Simulation summary

We ran r²SCAN on monoclinic TaSrSO7 in Cm, No. 8 and found that its cell volume per atom is 13 Å³ per atom.
When orthorhombic CuAg2HF6 in Pmn21, No. 31 is calculated with r2SCAN+U, the E_hull is 48 meV/atom and the calculated density is 5.03 g/cm^3.
We ran r²SCAN on CuOsF7 in Imma and found that its absolute value of the spin moment μ_S at the Cu site (SOC included) is 0.74 μ_B and its absolute value of the spin moment μ_S at the Os site (SOC included) is 1.31 μ_B.
We ran HSE06+SOC on the AlGaSb (Al fraction 0.8125)/AlSb heterojunction on a (001) GaSb substrate and found that its conduction band offset of the second layer with respect to the first layer is -0.002 eV, its valence band offset of the first layer with respect to the second layer is 0.087 eV, its theoretical band gap E_g of the first layer is 1.371 eV and its theoretical band gap E_g of the second layer is 1.456 eV.
When electron transport in cubic PtCaSi in P213, No. 198 is calculated with r2SCAN+SOC (remark: The undoped crystal's own electrons and holes change the coefficient by 10 μV/K or more up to 10²¹ per cm³ at 300 K, up to 10²¹ at 600 K and up to 10²¹ at 900 K, and the second set's often at heavier doping and lower temperature too. Those values, of which some even have their sign reversed, hang on the overlap, and on giving electrons and holes the same relaxation time. HSE06 gives these bands no gap), the Seebeck coefficient α for a doping density of 1e+18/cm³ at 600 K is 16 μV/K, the Seebeck coefficient α for a doping density of 1e+19/cm³ at 600 K is 16 μV/K, the Seebeck coefficient α for a doping density of 1e+20/cm³ at 600 K is 16 μV/K and the Seebeck coefficient α for a doping density of 1e+21/cm³ at 600 K is 16 μV/K.
We ran r2SCAN+rVV10 on In (101)/RuB2 (110) and found that its interface separation energy is 1.98 J m-2, its W_adh (upper limit 2 × metal surface energy) is 1.03 J m-2, its equilibrium wetting angle θ_eq is 0 degrees and its vertical distance across the interface is 2.24 Å.
When electron transport in rocksalt HoP is calculated with HSE06, the peak relaxation-time-normalized power factor at room temperature is 2.9 ×10¹⁰ W/(m K² s), the peak relaxation-time-normalized power factor at 600 K is 10 ×10¹⁰ W/(m K² s) and the peak relaxation-time-normalized power factor at 900 K is 21 ×10¹⁰ W/(m K² s).
When Eu(SCN)2 in C2/c is calculated with r²SCAN, the √⟨u²⟩ per Cartesian component for Eu at 0 K is 0.040 Å, the √⟨u²⟩ per Cartesian component for C at 0 K is 0.066 Å, the √⟨u²⟩ per Cartesian component for N at 0 K is 0.073 Å and the √⟨u²⟩ per Cartesian component for S at 0 K is 0.067 Å.
When amorphous As27Sb20Si8Se45 is calculated with r2SCAN with HSE06's shift (remark: a learned potential made the glass), the index of refraction at 1550 nm is 3.144.
When monoclinic PtV5 in C2/m, No. 12 is calculated with r²SCAN, the per-atom electron population of the occupied V(3d) states is 4.0, the occupied V 3d band centre relative to E_F is -1.67 eV, the per-atom electron population of the occupied Pt(5d) states is 8.8 and the occupied Pt 5d band centre relative to E_F is -4.83 eV.
When triclinic Co2P2O7 in P-1, No. 2 is calculated with r2SCAN+U, the second-order elastic constant C11 is 206 GPa, the second-order elastic constant C12 is 112 GPa, the second-order elastic constant C13 is 106 GPa, the second-order elastic constant C22 is 203 GPa, the second-order elastic constant C23 is 128 GPa and the second-order elastic constant C33 is 197 GPa.
When a missing H atom in orthorhombic C6H7N3O3 in P212121, No. 19 (site 4a at 0.05 0.38 0.37) is calculated with DD-RSH-CAM, the (+/0) CTL above the VBM is 2.87 eV, the donor ionization energy (+/0) is 4.97 eV, the acceptor ionization energy (0/−) is 5.22 eV and the (0/−) CTL below the CBM is 2.62 eV.
We ran r²SCAN on rhombohedral Al6Ga12In in R-3m, No. 166 and found that its L* value is 94, its a* is 0.00, its CIELAB b* is 1 and its CIELAB chroma C* is 1.
When hexagonal SrHOF in P63mc, No. 186 is calculated with PBEsol+D3, the conduction-band effective mass is 0.49 m_0.
We ran r2SCAN+U on monoclinic Pd3CuAg3O8 in C2/m, No. 12 and found that its ⟨q_Bader⟩(Ag) is 0.58 e, its ⟨q_Bader⟩(Cu) is 1.24 e, its ⟨q_Bader⟩(Pd) is 1.42 e and its ⟨q_Bader⟩(O) is -0.90 e.
We ran r2SCAN+rVV10 on hexagonal Bi2Tl in P6/mmm, No. 191 and found that its occupied Bi 6p band centre relative to E_F is -2.75 eV.
When rhombohedral Zr4N3 in R3m, No. 160 (+0.8% biaxial strain in the (0001) plane) is calculated with MACE-MPA-0 (machine-learned potential), the E_strain is 1.912 meV/atom and the ⟨σ_∥⟩ (tension positive) is 2.716 GPa.
When p-type conduction in rhombohedral MgBi2Te4 in R-3m, No. 166 is calculated with HSE06+SOC, the maximum power factor per unit relaxation time (PF/τ) for Seebeck magnitudes ≥ 100 μV/K at room temperature is 2.5 ×10¹⁰ W/(m K² s) and the maximum power factor per unit relaxation time (PF/τ) for Seebeck magnitudes ≥ 100 μV/K at 600 K is 6.6 ×10¹⁰ W/(m K² s).
We ran r²SCAN on Zr4Ti2In3N3 in C2/c and found that its N(E_F) is 0.44 per eV per atom.
We ran HSE06+SOC on hexagonal Li3As in P63/mmc, No. 194 and found that its undoped electrical conductivity over relaxation time at 600 K is 0.00013 ×10¹⁸ per Ω m s and its undoped electrical conductivity over relaxation time at 900 K is 0.0082 ×10¹⁸ per Ω m s.
When R-3c LaCuO3(11-20) on Fm-3m Yb(110), fit 2 is calculated with r2SCAN+rVV10, the work of separation per unit area is 5.03 J m-2 and the d_min (film–substrate) is 2.09 Å.
We ran PBEsol on In3B2As5 in Imm2 and found that its wavenumber of the lowest-lying optical phonon at the Brillouin zone centre (negative if imaginary) is 36.56 cm-1.
When rhombohedral ZnCd3SeTe3 in R3m, No. 160 is calculated with PBEsol, the wavenumber of the lowest-lying optical phonon at the Brillouin zone centre (negative if imaginary) is 24.09 cm-1.
We ran r2SCAN+U on hexagonal NbCrBa2O6 in P63/mmc, No. 194 and found that its root-mean-square displacement of barium along the c axis at 298 K is 0.079 Å, its rms displacement of Ba perpendicular to c at 298 K is 0.074 Å, its root-mean-square displacement of chromium along the c axis at 298 K is 0.055 Å, its rms displacement of Cr perpendicular to c at 298 K is 0.057 Å, its root-mean-square displacement of niobium along the c axis at 298 K is 0.052 Å and its rms displacement of Nb perpendicular to c at 298 K is 0.054 Å.
When KBiTi2O6 in R3 is calculated with r²SCAN, the cell volume per atom is 12 Å³ per atom.
When F replacing O in tetragonal Ru2K4OCl10 in I4/mmm, No. 139 is calculated with r2SCAN+rVV10 with HSE06 band edges, the N_unpaired (q = +1) is 4 and the N_unpaired (q = 0) is 3.
When tetragonal NiTa3 in P4/mmm, No. 123 is calculated with EAM (force field), the cell volume per atom is 16 Å³ per atom.
We ran PBEsol+D3 on PbCa3O4 in Pm-3m and found that its bulk modulus B is 114 GPa.
We ran HSE06+SOC on In0.9375Al0.0625As0.5P0.5/In0.8125Al0.0625Ga0.125As0.5P0.5 on InP(001) and found that its conduction band offset of the second layer with respect to the first layer is 0.021 eV, its valence band offset of the first layer with respect to the second layer is 0.038 eV, its theoretical band gap E_g of the first layer is 0.972 eV and its theoretical band gap E_g of the second layer is 1.030 eV.
We ran r2SCAN with HSE06 band edges on Ba replacing Rb in monoclinic Mo4ThRb4O16 in C2/c, No. 15 (site 8f at 0.23 0.25 0.65) (remark: further charges may be stable) and found that its FWHM at room temperature of the luminescence from hole capture by a centre of charge 0 is 0.77 eV.
We ran r²SCAN on tetragonal Au2AgSr5 in I4/mcm, No. 140 and found that its daylight transmission at 10 nm thickness is 49 %, its hyperbolic bandwidth is 0.00 eV and its absorptive part ε_2 of the interband dielectric function averaged from 800 to 2500 nm is 36.
When tetragonal AlPd5Hf in P4/mmm, No. 123 is calculated with r²SCAN, the ε_1 at 633 nm is 23 and the imaginary part of the relative permittivity at 633 nm is 29.